r2SCAN gives Ag₆Zn₃In (P2₁/m) a unit cell volume of 334.4 Å³ and a number of formula units Z of 2.
PBEsol predicts that NbMo3C2N2 (P3m1) has a unit cell volume of 82.15 Å³, a number of atoms in the cell of 8 and a volume per atom of 10.27 Å³.
PBEsol predicts that Ba₂Bi₂O₅ (Ima2) has a unit cell volume of 686.9 Å³, a number of formula units Z of 4 and a volume per atom of 19.08 Å³.
r2SCAN predicts that Ni₃AuSn₂Sb (P1) has a unit cell volume (Z = 1) of 121.3 Å³ and a volume per atom of 17.33 Å³.
MACE-MPA-0 (machine-learned potential) gives TiS₂ (Pa3̄) a unit cell volume (Z = 4) of 216.9 Å³.
PBEsol gives VTi₂ZrN₄ (P2/m) a unit cell volume (Z = 1) of 78.29 Å³.
r2SCAN+rVV10 predicts that SrLaAgTe₂S (Cmcm) has a unit cell volume of 702.2 Å³ and a number of formula units Z of 4.
PBEsol predicts that MgSnTe₂ (P4/nmm) has a unit cell volume of 458.9 Å³, a number of atoms in the cell of 16 and a volume per atom of 28.68 Å³.
PET-MAD-S 1.6 (machine-learned potential) gives Sn₂Ge₈SeS₅Te₄ (Amm2) a unit cell volume (40 atoms) of 997.8 Å³.
LDA predicts that Cs₂SbOF₅ (I4mm) has a unit cell volume (18 atoms) of 358.4 Å³.
PET-OMat-S+D3(BJ) (machine-learned potential) predicts that Y₄Sb₂S₃ (P4̄3m) has a unit cell volume of 296.0 Å³, a number of formula units Z of 1 and a volume per atom of 32.89 Å³.
LDA predicts that TiCrMo (Imma) has a unit cell volume (Z = 4) of 172.3 Å³.
r2SCAN predicts that Sc₂Se₃ (R3̄c) has a unit cell volume (hexagonal axes, Z = 6) of 728.5 Å³.
HSE06 gives BaAlGaO₄ (Cc) a unit cell volume (Z = 4) of 430.1 Å³.
r2SCAN gives SnGe₂Si (I4̄2d) a unit cell volume of 394.4 Å³ and a number of formula units Z of 4.
r2SCAN+rVV10 predicts that CuHg₂Be₂GaTe₆ (C2) has a unit cell volume (24 atoms) of 658.8 Å³.
r2SCAN predicts that NaEuW₂O₆ (Imm2) has a unit cell volume (20 atoms) of 241.4 Å³.
PBE predicts that beta-WB has a unit cell volume of 83.86 Å³ and a number of formula units Z of 4.
HSE06 gives CaAgIn₂ (Cmcm) a unit cell volume (Z = 4) of 391.9 Å³.
r2SCAN gives Be₃Cl₂F₄ (C2/c) a unit cell volume of 530.3 Å³, a number of atoms in the cell of 36 and a volume per atom of 14.73 Å³.
MACE-MPA-0 (machine-learned potential) gives CuAlO2 (C2) (remark: doubtful) a unit cell volume of 181.4 Å³, a number of formula units Z of 4 and a volume per atom of 11.33 Å³.
r2SCAN-L gives zincblende GaSb a unit cell volume of 232.7 Å³, a number of formula units Z of 4 and a volume per atom of 29.09 Å³.
PET-OMAD-S (machine-learned potential) predicts that CsRbLi₂Te₂ (P4mm) has a unit cell volume of 196.4 Å³ and a number of formula units Z of 1.
Tersoff (force field) gives Ge₇Si₅ (Cm) a unit cell volume (24 atoms) of 515.8 Å³ and a volume per atom of 21.49 Å³.
r2SCAN gives Mg₃PdAu₂ (P4/mmm) a unit cell volume (Z = 1) of 101.4 Å³ and a volume per atom of 16.90 Å³.
r2SCAN gives AlSiS₃ (P3̄1m) a unit cell volume (Z = 2) of 192.8 Å³.
MACE-MPA-0 (machine-learned potential) predicts that MnCoPd2Ni6 (C2) has a unit cell volume (Z = 2) of 243.9 Å³.
SevenNet-0 (machine-learned potential) gives TiNbWN₃ (P3m1) a unit cell volume of 62.34 Å³ and a number of atoms in the cell of 6.
HSE06 predicts that Ti₆C₃N (C2) has a unit cell volume (20 atoms) of 235.0 Å³.
PET-OMat-S (machine-learned potential) gives NbW (P4/mmm) a unit cell volume of 35.03 Å³ and a number of atoms in the cell of 2.
HSE06 gives K₅CuBi₂ (R3̄m) a unit cell volume (hexagonal axes, Z = 3) of 920.0 Å³.
r2SCAN gives PrAsO₄ (I4₁/a) a unit cell volume of 311.5 Å³ and a number of formula units Z of 4.